DFT results

When Mg4NSbBr2 [I-4m2] is calculated with SevenNet-0 (machine-learned potential), the conventional cell volume (Z = 2) is 355.3 Å³.
When MgLa5 [P4/mmm] is calculated with GGA-PBEsol, the conventional cell volume is 194.9 Å³ and the number of formula units Z is 1.
When GaOsCoZr [F-43m] is calculated with r²SCAN, the conventional cell volume (16 atoms) is 236.2 Å³ and the volume per atom is 14.76 Å³.
We ran GGA-PBE on HgBaGe2Se6 [P1] and found that its conventional cell volume is 296.7 Å³ and its number of formula units Z is 1.
When CuPdMg [Imma] is calculated with r²SCAN, the conventional cell volume is 184.4 Å³ and the number of atoms in the cell is 12.
We ran PET-OMAD-S (machine-learned potential) on Al5In2P3As4 [R3m] and found that its conventional cell volume (hexagonal axes) is 975.2 Å³ and its number of atoms in the cell is 42.
We ran MACE-MPA-0 (machine-learned potential) on Zn2CdMg2S5 [I-4m2] and found that its conventional cell volume is 450.3 Å³, its number of atoms in the cell is 20 and its volume per atom is 22.52 Å³.
When AlInO3 [R3c] is calculated with SevenNet-l3i5+D3(BJ) (machine-learned potential), the conventional cell volume (hexagonal axes, Z = 6) is 310.0 Å³ and the volume per atom is 10.33 Å³.
When AgZn4Sn [F-43m] is calculated with r²SCAN, the conventional cell volume is 405.8 Å³ and the number of formula units Z is 4.
We ran LDA on wurtzite GaP [P63mc] and found that its conventional cell volume is 78.81 Å³ and its number of formula units Z is 2.
We ran GGA-PBEsol on Rb2TiBr5 [P4/mmm] and found that its conventional cell volume is 278.0 Å³ and its number of formula units Z is 1.
When Na4H4Cl5F3 [Cm] is calculated with PET-MAD-S 1.6+D3(BJ) (machine-learned potential), the conventional cell volume (32 atoms) is 540.9 Å³ and the volume per atom is 16.90 Å³.